Within r²SCAN, SrMg2Zn2In2 (space group #166) is found to have an interband ε2 (0.5 eV) of 13, an interband ε2 (0.75 eV) of 16, an interband ε2 (1 eV) of 22, an interband ε2 (1.25 eV) of 28, an interband ε2 (1.5 eV) of 30 and an interband ε2 (2 eV) of 31. Within r²SCAN, Ba2Pd6SbTe (space group #12) is found to have an interband ε2 (3 eV) of 9.3 and an interband ε2 (5 eV) of 4.6. FeCoAlSi (space group #47) was studied in r²SCAN, where its interband ε2 (3 eV) equals 13 and its interband ε2 (5 eV) equals 6.6. Ca3Hg2 (space group #127) was studied in r²SCAN, where its interband ε2 (0.5 eV) equals 72, its interband ε2 (0.75 eV) equals 38, its interband ε2 (1 eV) equals 26, its interband ε2 (1.25 eV) equals 22, its interband ε2 (1.5 eV) equals 18 and its interband ε2 (2 eV) equals 7.6. Within r²SCAN, La4Mg3Co (space group P4/mmm) is found to have an interband ε2 (0.5 eV) of 66, an interband ε2 (0.75 eV) of 40, an interband ε2 (1 eV) of 34, an interband ε2 (1.25 eV) of 27, an interband ε2 (1.5 eV) of 23 and an interband ε2 (2 eV) of 19. CaC18 (space group #189) was studied in r2SCAN+rVV10, where its interband ε2 (0.5 eV) equals 11, its interband ε2 (0.75 eV) equals 9.2, its interband ε2 (1 eV) equals 15, its interband ε2 (1.25 eV) equals 2.5, its interband ε2 (1.5 eV) equals 2.2 and its interband ε2 (2 eV) equals 1.9. YAg4Al2 (space group #139) was studied in r²SCAN, where its interband ε2 (3 eV) equals 15 and its interband ε2 (5 eV) equals 4.3. Within r2SCAN+rVV10, Cu2SiTe4 (space group #111) is found to have an interband ε2 (0.5 eV) of 40, an interband ε2 (0.75 eV) of 17, an interband ε2 (1 eV) of 7.5, an interband ε2 (1.25 eV) of 2.4, an interband ε2 (1.5 eV) of 2.1 and an interband ε2 (2 eV) of 3.2. Within r²SCAN, Y2PtAu (space group #11) is found to have an interband ε2 (3 eV) of 8.4 and an interband ε2 (5 eV) of 6.6. ScTi2TaC4 (space group #139) was studied in r²SCAN, where its interband ε2 (3 eV) equals 14 and its interband ε2 (5 eV) equals 9.8. Within r²SCAN, ScCu2Ga3 (space group #71) is found to have an interband ε2 (0.5 eV) of 64, an interband ε2 (0.75 eV) of 45, an interband ε2 (1 eV) of 38, an interband ε2 (1.25 eV) of 40, an interband ε2 (1.5 eV) of 39 and an interband ε2 (2 eV) of 28. Within r²SCAN, HfFeRh4Zn2 (space group #123) is found to have an interband ε2 (3 eV) of 20 and an interband ε2 (5 eV) of 8.9. Ba2Pt6SiAs (space group #166) was studied in r²SCAN, where its interband ε2 (0.5 eV) equals 50, its interband ε2 (0.75 eV) equals 40, its interband ε2 (1 eV) equals 22, its interband ε2 (1.25 eV) equals 14, its interband ε2 (1.5 eV) equals 13 and its interband ε2 (2 eV) equals 15. Within r²SCAN, TaNbMoFe (space group #216) is found to have an interband ε2 (0.5 eV) of 58, an interband ε2 (0.75 eV) of 55, an interband ε2 (1 eV) of 57, an interband ε2 (1.25 eV) of 44, an interband ε2 (1.5 eV) of 40 and an interband ε2 (2 eV) of 49. MgRh2Bi (space group P4/mmm) was studied in r²SCAN, where its interband ε2 (3 eV) equals 10 and its interband ε2 (5 eV) equals 8.1. Mg3RhIr2Sn3 (space group #189) was studied in r²SCAN, where its interband ε2 (3 eV) equals 9.3 and its interband ε2 (5 eV) equals 8.5. V6InGe (space group #200) was studied in r²SCAN, where its interband ε2 (3 eV) equals 20 and its interband ε2 (5 eV) equals 9.1. Within r²SCAN, Zr3InS (space group C2/m) is found to have an interband ε2 (3 eV) of 13 and an interband ε2 (5 eV) of 8.2. Within r2SCAN+rVV10, PdSn6Bi2 (space group P-62m) is found to have an interband ε2 (0.5 eV) of 108, an interband ε2 (0.75 eV) of 103, an interband ε2 (1 eV) of 99, an interband ε2 (1.25 eV) of 73, an interband ε2 (1.5 eV) of 55 and an interband ε2 (2 eV) of 33. LaAuGe3 (space group #107) was studied in r²SCAN, where its interband ε2 (3 eV) equals 16 and its interband ε2 (5 eV) equals 6.1. MgRuB2 (space group #62) was studied in r²SCAN, where its interband ε2 (0.5 eV) equals 58, its interband ε2 (0.75 eV) equals 55, its interband ε2 (1 eV) equals 45, its interband ε2 (1.25 eV) equals 39, its interband ε2 (1.5 eV) equals 22 and its interband ε2 (2 eV) equals 15. YMg2CBi (space group #123) was studied in r²SCAN, where its interband ε2 (3 eV) equals 14 and its interband ε2 (5 eV) equals 6.8. ScNb5 (space group #65) was studied in r²SCAN, where its interband ε2 (3 eV) equals 16 and its interband ε2 (5 eV) equals 15. Within r²SCAN, Zr2TiGa (space group #123) is found to have an interband ε2 (3 eV) of 17 and an interband ε2 (5 eV) of 8.1.